Computed values

| crystal | symmetry | functional | spin moment of Ag [μB] |
|---|---|---|---|
| AgCs2F4 | Cmce, no. 64 | r2SCAN+rVV10 | 0.56 |